Computed values

orthorhombic neodymium cobaltite (space group Pnma)
functional: r²SCAN+U
5d-projected electron count per Nd site in the occupied bands: 1.2
Nd 5d-band center vs. VBM (occupied states): -2.91 eV
3d-projected electron count per Co site in the occupied bands: 7.1
Co 3d-band center vs. VBM (occupied states): -2.31 eV
2p-projected electron count per O site in the occupied bands: 4.9
O 2p-band center vs. VBM (occupied states): -2.56 eV